First-principles data

Formula	Space group	Functional	Result
triclinic Na2Ga2SiGe3O12	P1	MACE-MPA-0 (machine-learned potential)	unit cell volume 234.6 Å³; number of atoms in the cell 20
monoclinic TlHfS2F	P21/m	HSE06	volume of the conventional unit cell 243.9 Å³; number of atoms in the cell 10
orthorhombic Si2N2O	Cmc21	MACE-MPA-0+D3(BJ) (machine-learned potential)	unit cell volume (Z = 4) 237.9 Å³; volume per atom 11.90 Å³
tetragonal Sr4NiV2O10	I4/mmm	PBE+U	cell volume (34 atoms) 432.1 Å³
cubic YScRhIr	F-43m	r2SCAN	cell volume 292.0 Å³; number of atoms in the cell 16
trigonal LiHfSe2	P-3m1	r2SCAN	unit cell volume (4 atoms) 79.20 Å³
orthorhombic Sc8Ag4Zn3Cd	Fmm2	PBEsol	conventional cell volume 1223 Å³; number of formula units Z 4
trigonal Li3Ag9Te2	P-3	r2SCAN	unit-cell volume (Z = 2) 584.1 Å³
tetragonal Li2HgI4	P-42m	PET-OMat-S (machine-learned potential)	conventional cell volume (Z = 1) 269.6 Å³
LaNi4Ga	Cmmm	r2SCAN	cell volume 174.7 Å³; number of atoms in the cell 12; volume per atom 14.56 Å³
rhombohedral Ni6Ga2O9	R-3	r2SCAN+U	conventional cell volume (hexagonal axes, Z = 3) 487.6 Å³
trigonal TiSn2S3Se3	P3m1	rev-vdW-DF2	volume of the unit cell 209.4 Å³; number of atoms in the cell 9; volume per atom 23.27 Å³